FrHBr2 (C2/c, No. 15)
functional: r2SCAN+rVV10
energy above the convex hull: 16 meV/atom
volumetric mass density: 4.05 g cm⁻³
formation enthalpy with spin-orbit coupling: -1.110 eV/atom